Computed values

CsLaTe2 (R-3m)
functional: r2SCAN+rVV10
conventional cell volume (hexagonal axes): 514.3 Å³
number of formula units Z: 3
volume per atom: 42.86 Å³

tetragonal EuCuGa₃ (I4mm, no. 107)
functional: DFT-r2SCAN
conventional cell volume: 187.4 Å³
number of formula units Z: 2